First-principles data

Ga4ZnCdO8 (F-43m) was studied in DFT-PBEsol, where its unit cell volume equals 612.9 Å³ and its number of formula units Z equals 4.
Within DFT-r2SCAN, PdTaS2 (R-3m) is found to have a unit cell volume (hexagonal axes, Z = 3) of 214.7 Å³ and a volume per atom of 17.89 Å³.
Within MACE-MPA-0 (machine-learned potential), NaSrGa6 (P4/mmm) is found to have a unit cell volume of 172.5 Å³ and a number of formula units Z of 1.
Co3Ti3Ge2Si (P-62m) was studied in DFT-PBEsol, where its unit cell volume equals 117.0 Å³ and its number of formula units Z equals 1.
Within HSE06+D3, ordered Al0.5In0.25Ga0.25Se0.5S0.5 (P1) is found to have a unit cell volume of 628.9 Å³ and a number of atoms in the cell of 24.
Within DFT-PBEsol, hcp molybdenum is found to have a unit cell volume (2 atoms) of 31.25 Å³ and a volume per atom of 15.63 Å³.
CaBa14Na7N6 (R-3c) was studied in r2SCAN+rVV10, where its unit cell volume (hexagonal axes, Z = 6) equals 6984 Å³.
NbHfTiC3 (I4mm) was studied in PET-OMAD-S (machine-learned potential), where its unit cell volume (12 atoms) equals 133.1 Å³.
AlGa3AsP2Sb (Pmm2) was studied in PET-OMat-S (machine-learned potential), where its unit cell volume equals 189.1 Å³ and its number of formula units Z equals 1.
Within DFT-HSE06, PbSi4O9 (C2) is found to have a unit cell volume of 311.7 Å³ and a number of formula units Z of 2.
Ag2TaNbO6 (R-3) was studied in DFT-PBEsol, where its unit cell volume (hexagonal axes) equals 358.2 Å³, its number of formula units Z equals 3 and its volume per atom equals 11.94 Å³.
rock-salt zirconium monohydride was studied in DFT-r2SCAN, where its unit cell volume (Z = 4) equals 96.72 Å³.
Within DFT-PBEsol, W2Ta2TiC5 (Imm2) is found to have a unit cell volume of 209.2 Å³ and a number of atoms in the cell of 20.
Within PET-MAD-S 1.6 (machine-learned potential), SnCu2Se2Te (Imm2) is found to have a unit cell volume of 299.8 Å³ and a number of formula units Z of 2.
NbCo2Ag (Pm-3m) was studied in DFT-r2SCAN, where its unit cell volume equals 220.8 Å³ and its number of atoms in the cell equals 16.
ordered In0.5Ga1.5SbBi (C2) was studied in DFT-PBEsol, where its unit cell volume equals 502.7 Å³ and its number of atoms in the cell equals 16.
Ga2In2Au7 (C2/m) was studied in DFT-r2SCAN (remark: doubtful: it relaxed to a cell whose proportions differ from the given one's by over 8%), where its unit cell volume (Z = 2) equals 439.6 Å³ and its volume per atom equals 19.98 Å³.
TlYS2 (R-3m) was studied in MACE-MPA-0 (machine-learned potential), where its unit cell volume (hexagonal axes) equals 319.7 Å³ and its number of formula units Z equals 3.
Within DFT-HSE06, Cr3Ti (Immm) is found to have a unit cell volume of 97.83 Å³ and a number of formula units Z of 2.
Within PET-OMAD-S (machine-learned potential), 211 MAX phase AlTi2C is found to have a unit cell volume (8 atoms) of 108.9 Å³.
alpha-quartz SiO2 (P3221) was studied in rigid-ion Morse (force field), where its unit cell volume (Z = 3) equals 114.1 Å³.
ZnMgHg2Se4 (C2) was studied in PET-MAD-S 1.6 (machine-learned potential), where its unit cell volume equals 431.2 Å³ and its number of formula units Z equals 2.
hcp titanium was studied in spline MEAM (force field), where its unit cell volume (2 atoms) equals 34.79 Å³.
Within MACE-MPA-0 (machine-learned potential), orthorhombic MgGeN2 (Pna21) is found to have a unit cell volume of 195.2 Å³ and a number of formula units Z of 4.
Within OFR2, Cu2YSi (P63/mmc) is found to have a unit cell volume (8 atoms) of 129.7 Å³ and a volume per atom of 16.21 Å³.
Rb2Ag2ThS4 (C2/m) was studied in r2SCAN+rVV10, where its unit cell volume equals 467.1 Å³ and its number of formula units Z equals 2.
MoCa2O5 (C2) was studied in DFT-HSE06, where its unit cell volume equals 241.7 Å³ and its number of formula units Z equals 2.
Within DFT-r2SCAN, ordered Sr0.5Ca0.5Zn (Amm2) is found to have a unit cell volume (8 atoms) of 230.6 Å³.
Within DFT-HSE06, Sc5HfAu4 (P4/mmm) is found to have a unit cell volume of 203.5 Å³ and a number of formula units Z of 1.
CuIn2GeO6 (Pbcm) was studied in DFT-r2SCAN, where its unit cell volume (Z = 4) equals 461.6 Å³.
Li2Rb2TeSe (Imma) was studied in PBEsol+D3(BJ), where its unit cell volume equals 646.7 Å³, its number of formula units Z equals 4 and its volume per atom equals 26.95 Å³.
Within PET-MAD-S 1.6+D3(BJ) (machine-learned potential), ordered InSe0.5S0.5 (R3m) is found to have a unit cell volume (hexagonal axes) of 331.3 Å³, a number of atoms in the cell of 12 and a volume per atom of 27.61 Å³.